First-principles data

We ran r2SCAN+rVV10 with HSE06 band edges on MgSe2 (100) grown on SnO2 (110) and found that its barrier height for holes going from MgSe2 to SnO2 is 2.37 eV and its barrier height for electrons going from SnO2 to MgSe2 is 2.18 eV.